| compound | symmetry | functional | result |
|---|---|---|---|
| orthorhombic Ti-Ni-Cu compound Ti3Ni2Cu | #65 | r2SCAN | mean Bader basin volume (Ti) 10.6 Å³; mean Bader basin volume (Ni) 17.2 Å³; mean Bader basin volume (Cu) 16.2 Å³ |
| orthorhombic MnCoAs2 (manganese cobalt arsenide) | #58 | r2SCAN | mean Bader basin volume (Mn) 10.7 Å³; mean Bader basin volume (Co) 11.6 Å³; mean Bader basin volume (As) 19.9 Å³ |